First-principles data

compound, space group, theory, result, expt.
Ca-Pd-Zn-Al compound Ca2Pd2ZnAl, Ibam, r²SCAN, shear modulus 20.6 GPa; Young's modulus 55.2 GPa; Poisson ratio 0.34; density 5.04 g/cm³; hydrostatic bulk modulus 56.9 GPa; universal anisotropy index 0.71, -
Mn3Rh4Pd2Ga2Ge, P21/m, r²SCAN, shear modulus 65 GPa; Young's modulus 174 GPa, -
La-Y-Fe-Bi compound La2YFeBi, P4/mmm, r2SCAN+rVV10, shear modulus 38.2 GPa; Young's modulus 94.0 GPa; Poisson ratio 0.23; density 7.58 g/cm³; hydrostatic bulk modulus 58.3 GPa; universal anisotropy index 0.11, -
zirconium oxide (ZrO2), I4/m, r²SCAN, shear modulus 32 GPa; Young's modulus 87 GPa, "ZrO2 (monoclinic, P21/c): shear modulus 96.5 GPa; ZrO2 (phase not stated): Young's modulus 210 GPa (ceramic, sintered)"
Sc-Ni-Cu compound Sc6Ni5Cu, Cmmm, r²SCAN, shear modulus 47.7 GPa; Young's modulus 125 GPa; Poisson ratio 0.32; density 5.49 g/cm³; hydrostatic bulk modulus 113 GPa; universal anisotropy index 0.02, -
calcium titanium platinum germanide (Ca2TiPt4Ge3), P-4m2, r²SCAN, shear modulus 39.7 GPa; Young's modulus 108 GPa; Poisson ratio 0.36; density 10.1 g/cm³; hydrostatic bulk modulus 125 GPa; universal anisotropy index 0.21, -
chalcopyrite MgSnP2, -, r2SCAN+rVV10, shear modulus 29 GPa; Young's modulus 75 GPa, -
rhodium iridium selenide (RhIrSe3), P21/c, r2SCAN+rVV10, shear modulus 78 GPa; Young's modulus 200 GPa, -
orthorhombic SmCrO3, -, r2SCAN+U, shear modulus 102 GPa; Young's modulus 261 GPa; Poisson ratio 0.28; density 7.34 g/cm³; hydrostatic bulk modulus 200 GPa; universal anisotropy index 0.23, "density 7.352 g/cm³ (perovskite, from unit-cell volume)"
Sc(BF4)3, P63/m, r²SCAN, shear modulus 19.3 GPa; Young's modulus 48.1 GPa; Poisson ratio 0.25; density 2.86 g/cm³; hydrostatic bulk modulus 21.8 GPa; universal anisotropy index 3.3, -
C6H9N3O5S, Cc, r2SCAN+rVV10, shear modulus 5.3 GPa; Young's modulus 14.7 GPa; Poisson ratio 0.39; density 1.69 g/cm³; hydrostatic bulk modulus 20.4 GPa; universal anisotropy index 1.3, -
C11H11CdN3O8, P-1, r2SCAN+rVV10, shear modulus 7.3 GPa; Young's modulus 19.5 GPa; Poisson ratio 0.34; density 2.15 g/cm³; hydrostatic bulk modulus 16.0 GPa; universal anisotropy index 10, -